Simulation summary

orthorhombic Ti2HfO (space group Cmmm, orthorhombic) | PBEsol | cell volume V (8 atoms): 113.3 Å³